PBEsol+U, on the crystal relaxed again in that, with a U of 2.8 eV on Cr gives alpha-chromia a NAC-corrected ω_max at Γ of 710 1/cm.

RPBE gives bismuthinite (bismuth sulfide) in Pnma (remark: it relaxed far from the starting structure) a NAC-corrected ω_max at Γ of 296 1/cm.